Formula & Space group & Method & Remark & Result \\
\hline
amorphous La47Al28Hf25 oxynitride with 44% N & - & r2SCAN+rVV10 & a learned potential made the glass & electronic dielectric constant 5.08; static dielectric constant 23.4 \\
TiSn9O20 & C2/m & r2SCAN & - & highest phonon frequency 774 cm-1; mean phonon frequency 385 cm-1; Debye temperature of the mean phonon frequency 738 K; widest phonon gap 22 cm-1; zero point energy 71.5 meV/atom; isochoric specific heat at 298 K 0.385 J/(g K) \\